| Crystal | Symmetry | Case | Theory | Remark | Result |
|---|---|---|---|---|---|
| rhombohedral H1 K1 N1 O2 P1 | No. 148 | - | r²SCAN | - | field gradient Vzz (N) -7.30 ×10²¹ V/m²; field gradient's asymmetry (N) 0.04; quadrupole coupling size (N) 3.61 MHz; highest NQR line (N) 2.74 MHz; field gradient Vzz (H) 3.02 ×10²¹ V/m²; field gradient's asymmetry (H) 0.15 |
| hexagonal Al1 N1 Ti1 V1 | No. 187 | - | PBEsol | - | elastic constant C33 336.0 GPa; elastic constant C44 143.0 GPa; Poisson's ratio (Hill average) 0.208; longitudinal speed of sound in a polycrystal 8.527 km/s; transverse speed of sound in a polycrystal 5.179 km/s; elastic Debye temperature 741.9 K |
| tetragonal Ag1 In1 Mg2 Te4 | No. 121 | tin substitutional on indium (Sn_In), in the growth that favours it most | r2SCAN+rVV10 with HSE06 band edges | - | formation energy with Fermi level in mid gap 0.66 eV |
| Tl2HgF4 | Cmmm | - | HSE06 | - | theoretical band gap 2.9 eV |
| tetragonal Co4 Ga1 V3 | No. 123 | - | r²SCAN | - | resistivity times mean free path along worst axis 37.8 ×10⁻¹⁶ Ω m²; spin polarisation of current 95 % |
| Al6Ge5 | R-3c | B on Ge's site, site 18e at 0.35 0 0.25, in the growth that favours it most | r2SCAN with HSE06 band edges | - | formation energy with Fermi level in mid gap 0.63 eV |
| orthorhombic La2 Ru1 Sn4 | No. 38 | - | r²SCAN | metallic, and in good metals electrons carry most of the heat | bulk over shear modulus 2.39; longitudinal sound speed 3.78 km/s; transverse sound speed 1.96 km/s; mean sound speed 2.19 km/s; Debye temperature 218 K; minimum lattice thermal conductivity 0.48 W/(m K) |
| triclinic Ba1 Sr6 | No. 2 | - | r²SCAN | - | cohesive energy 1.84 eV/atom; density 2.71 g/cm³ |
| SrTa2O6 | P4/mmm | - | MACE-MPA-0 (machine-learned potential) | - | bulk modulus 192 GPa |
| orthorhombic dicalcium ferrite | No. 69 | - | r2SCAN+U | - | theoretical band gap 2.0 eV |
| wollastonite (CaSiO3) | P-1 | interstitial O | r2SCAN with HSE06 band edges | - | unpaired electrons (charge +2) 0.00; unpaired electrons (charge +1) 1; unpaired electrons (charge 0) 0.00; unpaired electrons (charge -2) 0.00 |
| cubic Ga1 Li1 Ni1 Zn1 | No. 216 | - | r²SCAN | - | reflectance (450 nm) 49 %; reflectance (550 nm) 47 %; reflectance (633 nm) 53 %; reflectance (650 nm) 55 % |